DFT results

compound; symmetry; case; theory; remark; surface energy per unit area [J/m2]
sulvanite Cu₃NbTe₄(100) surface; -; -; r²SCAN; may be polar; 0.53
HfVGe(101) surface; I4/mmm; outermost layer a half layer of V, subsurface Hf; r²SCAN; -; 2.61
Pt6Si5; P21/m; (001) surface, ending in Pt over PtSi; r²SCAN; -; 1.56
La2Ti3O9; Pmmm; (001) surface; r²SCAN; may be polar; 1.15
CaCo₂Sn₂(100) surface; I4/mmm; 4.2 Å film; vdW-DF-cx+SOC; doubtful: it includes the strain energy of another functional's geometry; 1.16
pyrite-type ruthenia(110) surface; -; outermost layer O, subsurface Ru₂O₂; r²SCAN; -; 1.86
Ga4NAs2Sb; I-42m; (100) surface, 11.0 Å film; PET-OMat-S+D3(BJ) (machine-learned potential); -; 1.04
Rb₂NaMnH₆(11-20) surface; P-3m1; 8.9 Å film; rev-vdW-DF2; doubtful: it includes the strain energy of another functional's geometry; 0.31
CsRb2Ag3Bi2; R-3m; (0001) surface; r²SCAN; may be polar; 0.32
TiTa₃Re₄(02-21) surface; R-3m; -; r²SCAN; -; 3.67
Li₃AlGa₂O₆(010) surface; Cm; 13.8 Å film; r2SCAN+D3(BJ); -; 1.09
HoRh3As2; C2/m; (11-3) surface; r²SCAN; -; 1.32
C15 LaMg2; Fd-3m; (100) surface, ending in half a plane of Mg over La; r²SCAN; -; 0.91
Zn₈Ga₄TaSb₃N₁₆(1-20) surface; P1; -; r²SCAN; -; 1.32
LuMg(NO₃)₅(1-12) surface; P1; -; r²SCAN; may be polar; 0.29
LaPdNiSb₂(100) surface; P4/nmm; 6.8 Å film; r²SCAN; -; 0.90